DFT results

## cubic LiCl(100) deposited on tetragonal CaGeN₂(100)
r2SCAN+rVV10 results
work of separation: 0.891 J/m²
shortest distance across: 1.90 Å
interface dipole: -0.811 eV

## cubic Pt(110) deposited on rhombohedral SrCN₂(011̄2)
r2SCAN+rVV10 results
remark: this method failed a lab check: work of separation
work of separation: 1.58 J/m²

## cubic LaPd₃(110) deposited on cubic ScPt(110)
r2SCAN+rVV10 results
work of separation: 3.23 J/m²
shortest distance across: 2.50 Å
contact potential: 0.637 eV

## Nb(110) on LiYF4(101) (scheelite structure)
r2SCAN+rVV10 results
remark: this method failed a lab check: a work of adhesion's change between two substrates
work of separation: 0.71 J/m²
work of adhesion (at most twice the metal's surface energy): 0.71 J/m²
contact angle: 135 degrees

## Zn(0001) coating on Al-terminated V₂AlC(0001)
r2SCAN+rVV10 results
work of separation: 1.56 J/m²
work of adhesion (at most twice the metal's surface energy): 1.15 J/m²
contact angle: 0 degrees
spacing: 2.46 Å

## tetragonal Bi₂O₂Se(103) deposited on cubic ThO₂(110)
r2SCAN+rVV10 results
work of separation: 0.85 J/m²
shortest distance across: 2.27 Å
interface dipole: 1.26 eV

## trigonal SnS₂(0001) deposited on cubic SrO(100)
r2SCAN+rVV10 results
work of separation: 0.395 J/m²
shortest distance across: 3.24 Å
interface dipole: 1.15 eV

## orthorhombic ZrO₂(100) deposited on orthorhombic BiVO₄(010)
r2SCAN+rVV10 results
work of separation: 1.88 J/m²
shortest distance across: 2.30 Å
interface dipole: 0.0194 eV

## cubic PrHg(100) deposited on orthorhombic GeS(001)
r2SCAN+rVV10 results
remark: this method failed a lab check: work of separation
work of separation: 2.01 J/m²

## tetragonal ScVO₄(101) deposited on tetragonal AlInAs₂(112) [zincblende (110)]
r2SCAN+rVV10 results
work of separation: 0.61 J/m²
shortest distance across: 1.84 Å
interface dipole: -1.42 eV

## I4/mcm CuAl2(211) on P-3m1 NiTe2(0001)
r2SCAN+rVV10 results
work of separation: 1.18 J/m²
shortest distance across: 2.47 Å
contact potential: -0.445 eV

## monoclinic Ta₂Se₃(101̄) deposited on hexagonal VP(101̄0)
r2SCAN+rVV10 results
work of separation: 0.59 J/m²
shortest distance across: 2.38 Å
contact potential: -0.29 eV